Calculated properties

Cu2NiTe3 (space group P21/m) by r2SCAN+rVV10 => volume-normalized absorption cross section of a small nanosphere in water (400–700 nm) 29 μm²/μm³, volume-normalized absorption cross section of a small nanosphere in water (700–1350 nm) 6.4 μm²/μm³